First-principles data

## orthorhombic Cr1 Mg1 O3 (No. 62)
r²SCAN+U results
spin splitting between the valence band edges: 0.95 eV
absolute difference between majority- and minority-spin CBM energies: 1.43 eV

## tetragonal Cl6 Li2 Pu1 (No. 136)
r²SCAN+U results
spin splitting between the valence band edges: 0.04 eV
absolute difference between majority- and minority-spin CBM energies: 1.05 eV

## monoclinic Cr2 Mo1 Na3 O6 (No. 12)
r²SCAN+U results
spin splitting between the valence band edges: 0.42 eV
absolute difference between majority- and minority-spin CBM energies: 0.85 eV

## monoclinic Cl6 In1 Mn1 (No. 5)
r²SCAN+U+rVV10 results
spin splitting between the valence band edges: 0.84 eV
absolute difference between majority- and minority-spin CBM energies: 2.48 eV